Calculated properties

C15 CaNi2 / HSEsol / unit-cell volume (Z = 8) 350.7 Å³
Cr2HfS8Zr2 (C2/m, no. 12) / PET-OMat-S (machine-learned potential) / unit cell volume 530.4 Å³ / number of formula units Z 2